DFT results

Formula  Symmetry  Theory  Result
CoReO4  Immm  r2SCAN+U+rVV10  conventional cell volume (24 atoms) 254.9 Å³
strontium calcium arsenide SrCa2As2  P-3m1, No. 164  DFT-LDA  conventional cell volume (5 atoms) 143.0 Å³; volume per atom 28.59 Å³
Mg3PtAu2 intermetallic  P4/mmm, No. 123  DFT (PBEsol)  conventional cell volume 99.73 Å³; number of atoms in the cell 6
scandium aluminum nitride Sc4AlN5  Immm, No. 71  PET-OMat-S+D3(BJ) (machine-learned potential)  conventional cell volume 213.9 Å³; number of formula units Z 2
AgCu7F48Sb8  Fm-3m, No. 225  r2SCAN meta-GGA  conventional cell volume (256 atoms) 4316 Å³
cubic Laves phase Co2Sc  -  HSE06 hybrid DFT  conventional cell volume 361.0 Å³; number of atoms in the cell 24
Sr3Pt2Sn4 intermetallic  C2/m, No. 12  r2SCAN meta-GGA  conventional cell volume 500.4 Å³; number of formula units Z 2; volume per atom 27.80 Å³
zinc cobalt nitride Zn3CoN  P4/mmm, No. 123  r2SCAN meta-GGA  conventional cell volume (Z = 1) 62.29 Å³
Ba6RhBi2  P21/c  r2SCAN+rVV10  conventional cell volume (18 atoms) 802.8 Å³; volume per atom 44.60 Å³
KCrS2O8  P-3  r2SCAN meta-GGA  conventional cell volume 156.7 Å³; number of atoms in the cell 12
Br2CaCl2Li2  Cmmm, No. 65  DFT (PBEsol)  conventional cell volume (Z = 2) 323.6 Å³
GaNaSeTe  P3m1, No. 156  PBE+D3(BJ)  conventional cell volume 232.6 Å³; number of atoms in the cell 8